Computed values

Al3C3Ta2Zr4 (C2/c) by DFT (r2SCAN) -> mean Bader charge on zirconium atoms 1.56 e, mean Bader charge on tantalum atoms 1.09 e, mean Bader charge on aluminum atoms -0.72 e, mean Bader charge on carbon atoms -2.09 e
delafossite CuAlO2 (R-3m), temperature: 300, grain: 20 by DFT-PBEsol -> κ_lat,c (300 K, BTE, PBEsol) 69.85 W/m-K [observed: thermal conductivity = 3.5 W/(m K) (delafossite, 298 K, bulk material)]
C5H12BaCl2O11P2 (C2/m) by hybrid DFT (HSE06) -> computed minimum direct energy gap 5.99 eV, computed E_gap with SO coupling 5.96 eV
C10H8AuCl2N3O3 (C2/c) by r2SCAN+rVV10 -> DOS effective mass md* of the conduction band 13 m_0, effective DOS Nc (T = 300 K) 1.2e+21 cm⁻³, energy of the next conduction band above the lowest one 0.00 eV, hole DOS effective mass 34 m_0, valence band effective density of states Nv at 300 K 5e+21 cm⁻³, energy offset between the first and second valence bands 0.00 eV
C11H8ClN3O (P-1) by hybrid DFT (HSE06) -> computed band gap 3.4 eV
Mg30NbO32Zn (P4/mmm) by DFT (r2SCAN) -> DOS effective mass md* of the conduction band 0.23 m_0, effective DOS Nc (T = 300 K) 2.8e+18 cm⁻³, separation between the lowest conduction band and the next one of the same spin 1.77 eV, energy offset to the CBM of the other spin channel 0.11 eV, mh 50 m_0, hole DOS effective mass 16 m_0
Ba2GeTe3 (C2/c) by r2SCAN+rVV10 -> Ba-site Vzz 2.07 ×10²¹ V/m², barium electric field gradient (EFG) asymmetry parameter 0.34, absolute value of the nuclear quadrupole coupling constant of barium 11.8 MHz, highest Ba NQR frequency 6.03 MHz, Ge-site Vzz -8.73 ×10²¹ V/m², germanium electric field gradient (EFG) asymmetry parameter 0.05
HfRhZr (P4/mmm) by DFT (r2SCAN) -> σ_abs/V for a small spherical nanoparticle in water at λ = 400–700 nm 13 μm²/μm³, σ_abs/V for a small spherical nanoparticle in water at λ = 700–1350 nm 5.2 μm²/μm³
Cs2I6Tc (Fm-3m) by r2SCAN+rVV10 -> electron effective mass m* 1.50 m_0
CuO14S2Te2Tm2 (P-1) by DFT (r2SCAN) -> shear modulus G 38.6 GPa, Young's modulus E 96.0 GPa, Poisson's ratio 0.24, density 5.75 g/cm^3, K 61.3 GPa, universal anisotropic index 0.64
ordered Cs0.5Rb0.5CuBr0.5Cl1.5 (Cm) by DFT-PBEsol -> computed band gap 1.7 eV
AlFeLa2O6 (R-3) by r2SCAN+U -> density 6.55 g/cm^3, ΔE vs. competing phases 21 meV atom⁻¹
Ba3MoO9Zr2 (C2/m) by hybrid DFT (HSE06) -> computed minimum direct energy gap 1.18 eV
As2S3Sc6Sn (C2/m) by DFT (r2SCAN) -> Fermi-level density of states g(EF) in the presence of SOC 0.37 per eV per atom
BaCuO6Te (P312) by DFT (r2SCAN) -> total magnetic moment per atom 0.0 μB per atom
iron borate (P6_3/mmc) by r2SCAN+U -> Fe-site Vzz -1.15 ×10²¹ V/m², iron electric field gradient (EFG) asymmetry parameter 0.04, B-site Vzz 2.89 ×10²¹ V/m², boron electric field gradient (EFG) asymmetry parameter 0.01, absolute value of the nuclear quadrupole coupling constant of boron 2.84 MHz, highest B NQR frequency 1.42 MHz
Au2BaSSe3Sn (P1), mobile holes (h⁺) by HSE06+SOC -> maximum power factor divided by relaxation time at 300 K 3.6 ×10¹⁰ W/(m K² s), maximum power factor divided by relaxation time at 600 K 9.2 ×10¹⁰ W/(m K² s), maximum power factor divided by relaxation time at 900 K 15 ×10¹⁰ W/(m K² s)
9R perovskite barium metasilicate by DFT-PBEsol -> lowest zone-center optical phonon frequency (negative if imaginary) 105.3 cm⁻¹, average high-frequency dielectric constant 3.980, n∞ (orientational average) 1.995, extraordinary minus ordinary refractive index -0.020 [observed: BaSiO3 (P212121): refractive index = 1.67]
Ag3Ba2PdSb4 (P-4m2) by r2SCAN+rVV10 -> Ba-site Vzz -1.47 ×10²¹ V/m², barium electric field gradient (EFG) asymmetry parameter 0.51, absolute value of the nuclear quadrupole coupling constant of barium 8.40 MHz, highest Ba NQR frequency 4.38 MHz, Pd-site Vzz 0.66 ×10²¹ V/m², palladium electric field gradient (EFG) asymmetry parameter 0.00
CdCe2Na3S6 (C2/m) by DFT (r2SCAN) -> total magnetic moment per atom 0.0 μB per atom
ZrNiAl2 (Cmcm), (010) surface, no spin by r2SCAN+rVV10 -> surface formation energy 2.2 J/m2
B12Cs2I12 (R-3) by r2SCAN+rVV10 -> single-crystal elastic constant C11 16.4 GPa, single-crystal elastic constant C12 9.5 GPa, single-crystal elastic constant C13 7.7 GPa, single-crystal elastic constant C33 13.5 GPa, single-crystal elastic constant C44 5.7 GPa, single-crystal elastic constant C14 -1.3 GPa
chalcopyrite As2MgSn (I-42d) by r2SCAN+rVV10 -> dω_max/dP 8.5 cm-1/GPa, Grüneisen constant of the highest-frequency vibration 1.59, minimum mode Grüneisen parameter γ_min (ω ≥ 50 cm-1) -2.2, bulk modulus 55 GPa
BiCa5Ga2 (I4/mcm) by DFT (r2SCAN) -> Fermi-level density of states g(EF) in the presence of SOC 0.48 per eV per atom